{"compound": "Co₂IrSn", "space_group": "F-43m, cubic", "method": "DFT-r2SCAN", "net moment per formula unit [μB]": 3.5}
{"compound": "Co₂Ni₇H₃", "space_group": "P-31m, trigonal", "method": "DFT-r2SCAN", "net moment per formula unit [μB]": 7.33}